non-crystalline Si-Al-La-O-N (cation ratio Si:Al:La = 52:34:14, N/(N+O) = 0.1); r2SCAN+rVV10 (remark: a learned potential made the glass); amorphous limit of thermal conductivity (Cahill–Pohl) at 300 K: 1.1 W m⁻¹ K⁻¹; glass-limit thermal conductivity from Cahill's formula for T ≫ ΘD: 1.2 W m⁻¹ K⁻¹; vL: 5.97 km s⁻¹; shear sound velocity: 3.29 km s⁻¹